Calculated properties

Formula; Symmetry; Functional; Result
orthorhombic ordered Al₀.₅In₀.₅P₀.₂₅As₀.₂₅Sb₀.₅; Fmm2; B1WC; "unit cell volume (32 atoms) 873.1 Å³; volume per atom 27.28 Å³"
tetragonal Cu₂Au₆Al; P4₂/mnm; r2SCAN meta-GGA; "unit cell volume 284.8 Å³; number of atoms in the cell 18; volume per atom 15.82 Å³"
orthorhombic Th₃C₂O; Immm; r2SCAN meta-GGA; "unit cell volume (Z = 2) 220.9 Å³; volume per atom 18.41 Å³"
tetragonal ordered SrScIn₀.₇₅Ga₀.₂₅; I4mm; HISS; unit cell volume (24 atoms) 759.8 Å³
orthorhombic Y₂RhIrAl; Imm2; r2SCAN meta-GGA; "unit cell volume 201.3 Å³; number of atoms in the cell 10"
monoclinic Ba₂Ca(BO₃)₂; C2/m; r2SCAN meta-GGA; unit cell volume (22 atoms) 304.5 Å³
monoclinic Ta₂NbVO₁₀; Pm; LDA+U; "unit cell volume 218.0 Å³; number of atoms in the cell 14"
Ge3Si5; Amm2; SevenNet-l3i5 (machine-learned potential); "unit cell volume 344.6 Å³; number of formula units Z 2"
FeCu3Si6N6; P-31m; PET-OMat-S (machine-learned potential); "unit cell volume (Z = 1) 351.5 Å³; volume per atom 21.97 Å³"
Al4Se3S; P3m1; PET-OMAD-S+D3(BJ) (machine-learned potential); "unit cell volume 180.3 Å³; number of formula units Z 1"
tetragonal GdCuMnGe₂; I4̄m2; HISS; "unit cell volume 181.8 Å³; number of atoms in the cell 10"
monoclinic ScAsS₃; P2₁/m; PET-MAD-S 1.6+D3(BJ) (machine-learned potential); "unit cell volume 214.2 Å³; number of atoms in the cell 10"